Calculated properties

PbTaNO2 (P4mm) was studied in HISS+SOC, where its cell volume (5 atoms) equals 67.63 Å³ and its volume per atom equals 13.53 Å³.
Mn10Pb3Sn3 (P-62m, No. 189) was studied in r2SCAN, where its cell volume (Z = 1) equals 318.2 Å³ and its volume per atom equals 19.89 Å³.
ordered GaTe0.5Se0.5 (P63mc, No. 186) was studied in PBE+D3(BJ), where its cell volume (8 atoms) equals 218.0 Å³.
Rb2Ir3O8 (R-3m, No. 166) was studied in r2SCAN, where its cell volume (hexagonal axes, Z = 3) equals 630.6 Å³ and its volume per atom equals 16.17 Å³.
Within MACE-MPA-0 (machine-learned potential), La3Te2S2 (C2/m, No. 12) is found to have a cell volume (Z = 2) of 466.8 Å³.
LaGdGa2Al6 (Amm2, No. 38) was studied in HSE06, where its cell volume (Z = 2) equals 404.1 Å³.
Hf3Te2SeH3I3 (Cm) was studied in rVV10, where its cell volume equals 544.5 Å³ and its number of atoms in the cell equals 24.
CsPaV2O7 (P4/mmm) was studied in r2SCAN, where its cell volume equals 152.3 Å³ and its number of atoms in the cell equals 11.
Within MACE-MPA-0 (machine-learned potential), RbYbS2 (P63/mmc, No. 194) (remark: doubtful: it relaxed to a cell whose proportions differ from the given one's by over 8%) is found to have a cell volume (8 atoms) of 237.2 Å³.
Within PBEsol, In4GeSb2Se (I-42m) is found to have a cell volume of 511.4 Å³, a number of atoms in the cell of 16 and a volume per atom of 31.96 Å³.
Within rev-vdW-DF2, Hf2Si3Ge5 (I-4m2) is found to have a cell volume of 495.1 Å³ and a number of atoms in the cell of 20.
Cd2BeS2Se (Imm2, No. 44) was studied in PBEsol, where its cell volume (12 atoms) equals 260.8 Å³ and its volume per atom equals 21.73 Å³.
BaRh (Pnma, No. 62) was studied in r2SCAN, where its cell volume equals 241.0 Å³ and its number of formula units Z equals 4.
Within PET-OMAD-S (machine-learned potential), ordered Sc0.2In0.6Ga0.2N (R3m, No. 160) is found to have a cell volume (hexagonal axes) of 432.4 Å³ and a number of atoms in the cell of 30.
Within PBEsol, Zr8Ru3Pd (P4/mmm, No. 123) is found to have a cell volume (12 atoms) of 224.1 Å³ and a volume per atom of 18.68 Å³.
Within r2SCAN, VNiSb2 (Pmma, No. 51) is found to have a cell volume of 151.8 Å³, a number of formula units Z of 2 and a volume per atom of 18.97 Å³.
Within PBE+U, Ca5Mn4O12 (P-62m, No. 189) is found to have a cell volume of 241.9 Å³, a number of formula units Z of 1 and a volume per atom of 11.52 Å³.
Within MACE-MPA-0 (machine-learned potential), lautite (CuAsS) is found to have a cell volume (Z = 4) of 241.0 Å³ and a volume per atom of 20.08 Å³.
2H-tungsten diselenide (P63/mmc, No. 194) was studied in vdW-DF-cx, where its cell volume equals 121.1 Å³, its number of formula units Z equals 2 and its volume per atom equals 20.18 Å³.
Within r2SCAN, Li2In3Ge3 (P-6m2, No. 187) is found to have a cell volume (16 atoms) of 368.8 Å³.
Sc2ZrPdCu2Al3 (Amm2, No. 38) was studied in PBEsol, where its cell volume (Z = 2) equals 299.9 Å³.
ordered CdSe0.5Te0.5 (P3m1, No. 156) was studied in PBE, where its cell volume equals 132.9 Å³ and its number of atoms in the cell equals 4.
Within PBE, EuIr3Si2 (Imma, No. 74) is found to have a cell volume (Z = 4) of 398.4 Å³.
SbB4P5 (R3m, No. 160) was studied in PET-MAD-S 1.6 (machine-learned potential), where its cell volume (hexagonal axes, 30 atoms) equals 428.2 Å³.